First-principles data

monoclinic ZrScRu<sub>7</sub> (Cm, #8) by WC -> density of states within about 0.2 eV of the Fermi level 1.051 states/eV per atom
tetragonal Ir<sub>2</sub>AuZn<sub>3</sub> (P4/mmm, #123), (110) surface, 8.7 Å film by r2SCAN+SOC -> density of states within about 0.2 eV of the Fermi level 0.524 states/eV per atom